Task: estimate the r2SCAN+U result for copper cobaltite (CuCo2O4) (R3m).
Answer: net magnetization 0.00 Bohr magnetons per atom

Q: What does PBEsol give for the (20-1) surface of Li3NiIr5Zn (Cm) (no spin)?
A: The surface energy per unit area is 1.66 J m⁻².